With r2SCAN+rVV10, we obtain for Mg₃PoSe₂ (Cc) a Mg–Se nearest-neighbor distance of 2.57 Å and a Mg–Po nearest-neighbor distance of 2.82 Å.
Calculations on Li incorporated on the Sr sublattice (LiSr) in strontium gallate (P2₁/c) (site 4e at 0.46 0.74 0.15, in the growth that favours it most) with r2SCAN with HSE06 band edges yield a defect formation energy E^f for a mid-gap Fermi level of 1.53 eV.
With r²SCAN, we obtain for Al₅RhSc (P4/mmm) a ⟨ε2^inter⟩ (800–2500 nm) of 19.
Calculations on BeCdS₂ (Pmc2₁) with r²SCAN yield a shear modulus G of 32.1 GPa, a Young's modulus E of 84.3 GPa, a transverse contraction ratio of 0.31, a density of 4.00 g/cc, a bulk modulus under hydrostatic loading of 73.9 GPa and a universal anisotropic index of 0.31.